{"compound": "SrMn6O11", "space_group": "Cmc2_1", "method": "r²SCAN+U", "volume scaling exponent of the magnetic moment": 0.35, "bulk modulus of elasticity [GPa]": 170}
{"compound": "full-Heusler Ru2VGe", "method": "r²SCAN", "volume scaling exponent of the magnetic moment": 1.49, "bulk modulus of elasticity [GPa]": 257}